Computed values

LaY2Cu4Ga2 (No. 12)
functional: r²SCAN
formation energy from the elements: -0.4 eV per atom

Sc4Bi3 (No. 220)
functional: r²SCAN+rVV10
formation energy from the elements: -0.8 eV per atom